First-principles data

We ran LDA on Sc2IrCu (space group Fm-3m, #225) (under biaxial strain of +2.4% in the (110) plane) and found that its volume is 16.0 Å^3/atom.